{"formula": "orthorhombic intermetallic NiPt2", "sg": "Cmcm", "xc": "r²SCAN", "cell volume V [Å³]": 167.4, "number of formula units Z": 4}
{"formula": "CrIrAl5", "sg": "P4/mmm", "xc": "r²SCAN", "cell volume (Z = 1) [Å³]": 111.4}
{"formula": "Hf4TiB5", "sg": "Immm", "xc": "r²SCAN", "cell volume V [Å³]": 271.6, "number of atoms in the cell": 20, "volume per atom [Å³]": 13.58}
{"formula": "HgTeO3", "sg": "P-1", "xc": "r2SCANh", "unit-cell volume [Å³]": 316.4, "number of atoms in the cell": 20}
{"formula": "monoclinic intermetallic Zn2Al3", "sg": "C2/m", "xc": "PBEsol", "unit cell volume [Å³]": 155.4, "number of atoms in the cell": 10, "volume per atom [Å³]": 15.54}
{"formula": "hexagonal MoHfS2Te2", "sg": "P-6m2", "xc": "r2SCAN+rVV10", "volume of the conventional unit cell (Z = 1) [Å³]": 142.8}
{"formula": "AuCuPS4", "sg": "I-4", "xc": "PBEsol", "unit-cell volume (14 atoms) [Å³]": 289.7, "volume per atom [Å³]": 20.69}
{"formula": "orthorhombic Au2CuAlTe4 (gold copper aluminum telluride)", "sg": "Fmm2", "xc": "PBEsol", "unit cell volume (32 atoms) [Å³]": 902.4}
{"formula": "Pt7Zn", "sg": "Fm-3m", "xc": "r²SCAN", "cell volume V [Å³]": 481.3, "number of atoms in the cell": 32}
{"formula": "KSbF6", "sg": "P42/mcm", "xc": "r2SCAN+rVV10", "cell volume V (16 atoms) [Å³]": 256.6}
{"formula": "tetragonal Ga2SbBi", "sg": "I-42d", "xc": "MACE-MPA-0 (machine-learned potential)", "unit cell volume [Å³]": 499.6, "number of formula units Z": 4}
{"formula": "BaSr2Cl6", "sg": "P-6", "xc": "r²SCAN", "volume of the conventional unit cell [Å³]": 240.3, "number of atoms in the cell": 9, "volume per atom [Å³]": 26.70}
{"formula": "HfZrTa4Nb4", "sg": "P4/m", "xc": "r²SCAN", "unit cell volume [Å³]": 188.6, "number of atoms in the cell": 10}
{"formula": "Ruddlesden-Popper TiSr2O4", "sg": "I4/mmm", "xc": "LDA", "unit-cell volume [Å³]": 182.8, "number of formula units Z": 2}
{"formula": "trigonal BaZn2Sb2 (barium zinc antimonide)", "sg": "P-3m1", "xc": "PET-OMAD-S (machine-learned potential)", "conventional cell volume (Z = 1) [Å³]": 140.3}
{"formula": "tetragonal intermetallic MgYSn2", "sg": "I4/mmm", "xc": "PBEsol", "unit cell volume [Å³]": 190.6, "number of formula units Z": 2, "volume per atom [Å³]": 23.82}
{"formula": "TiMoS2Se2", "sg": "P3m1", "xc": "rVV10", "conventional cell volume (Z = 1) [Å³]": 123.0}
{"formula": "rhombohedral SrRbCsSe2O8", "sg": "R3m", "xc": "r²SCAN", "volume of the unit cell (hexagonal axes) [Å³]": 667.8, "number of formula units Z": 3, "volume per atom [Å³]": 17.12}
{"formula": "monoclinic SbTe5", "sg": "P2/m", "xc": "HSE06", "volume of the conventional unit cell [Å³]": 195.7, "number of formula units Z": 1}
{"formula": "trigonal ordered W0.5Mo0.5O3", "sg": "P3m1", "xc": "PBEsol", "unit cell volume (24 atoms) [Å³]": 335.7}
{"formula": "trigonal CsNbHg6P13 (cesium niobium mercury phosphide)", "sg": "P-3", "xc": "r2SCAN+rVV10", "unit cell volume (42 atoms) [Å³]": 994.6, "volume per atom [Å³]": 23.68}
{"formula": "cubic PdGeSb", "sg": "P2_13", "xc": "r2SCAN+rVV10", "conventional cell volume [Å³]": 246.1, "number of formula units Z": 4}
{"formula": "tetragonal ordered ZnSe0.8S0.2", "sg": "I-4", "xc": "r2SCAN+rVV10", "unit-cell volume (20 atoms) [Å³]": 436.0}
{"formula": "triclinic ordered KInAs0.25P0.75", "sg": "P1", "xc": "PBEsol", "remark": "doubtful: it relaxed to a cell whose proportions differ from the given one's by over 8%", "cell volume V [Å³]": 346.7, "number of atoms in the cell": 12}